{"formula": "Bi5Cu4S10", "sg": "C2/m, no. 12", "case": "wavelength: 555, thickness: 200", "xc": "PBEsol, for the best-conducting or the mean polarisation", "remark": "above a zero of ε1 at 0.69 eV that is too damped to count", "lowest plasmon energy (best-conducting or mean polarization) [eV]": 18.11}